Calculated properties

Ga2Te3 (space group Cc) | a model fitted to full electron-phonon transport (PBEsol, on bands fitted to HSE06's, with spin-orbit coupling) | optimal orientation-averaged p-type S²σ from a model fitted to full e-ph matrix elements: 10 μW/(cm K²)
VSe$_{2}$ (space group P$\bar{3}$m1, trigonal), FM ordering | rev-vdW-DF2 (remark: doubtful) | magnetic moment per atom: 0.11 μB per atom
Ir$_{2}$WO$_{6}$ (space group P321, trigonal) | B3LYP | calculated bandgap: 2.65 eV
SrLa$_{2}$Au (space group P4mm, tetragonal) | DFT (r2SCAN) | formation energy from the elements: -0.38 eV atom⁻¹
Rh4CuGe2 (space group R-3m) | DFT (r2SCAN) | bare intraband plasma frequency ħω_p: 5.65 eV | unscreened plasma energy (minimum over polarisation directions): 5.34 eV | lowest plasmon energy: 20.32 eV | Q$_{LSP}$ (−ε′/ε″) at 633 nm: 0.06 | solar-weighted absorptance of an optically thick sample: 39 % | visible transmittance T$_{vis}$ at a film thickness of 10 nm: 27 %
CaPd$_{7}$Te$_{2}$ (space group I4/mmm, tetragonal) | DFT (r2SCAN) | interband ε$_{2}$ at 3 eV: 9.6 | interband ε$_{2}$ at 5 eV: 5.8
H$_{8}$N$_{2}$ClF (space group F$\bar{4}$3m, cubic), pressurized to 2.5 GPa | DD-PBE0 | calculated lowest direct bandgap: 9.444 eV
ZnZrN$_{2}$ (1 0 0) surface (space group Pna2$_{1}$, orthorhombic) | DFT (r2SCAN) | VBM depth below vacuum: 3.79 eV
NbNiAl (space group Amm2, orthorhombic) | DFT (r2SCAN) | plasma energy: 2.31 eV | v$_{F}$,rms: 1.93 ×10⁵ m/s | bulk resistivity × electron mean free path: 19.2 ×10⁻¹⁶ Ω m² | smallest principal plasma frequency: 1.74 eV | ω$_{p}$,max: 2.64 eV | product of bulk resistivity and mean free path (ρ$_{0λ}$) along the optimal axis: 14.8 ×10⁻¹⁶ Ω m²
NiSi$_{2}$(111) [Fm$\bar{3}$m]/BAs(111)B [F$\bar{4}$3m], coincidence cell 2 | r2SCAN+rVV10 (remark: this method failed a lab check: work of separation) | separation work: 1.85 J/m2
stannite Cu$_{2}$CdGeTe$_{4}$, antisite Ge on the Cu sublattice | hybrid DFT (HSE06) (remark: further charges may be stable) | (+/0) charge transition level above the VBM: 0.67 eV | (+/0) charge transition level below the CBM: 0.02 eV
amorphous Ga–Ge–Se (11 at.% Ga, 31 at.% Ge and 58 at.% Se) | r2SCAN+rVV10 (remark: a learned potential made the glass; this method failed its lab check; its conductivities tend to be low) | thermal conductivity at 600 K from Allen-Feldman theory: 0.197 W/(m·K)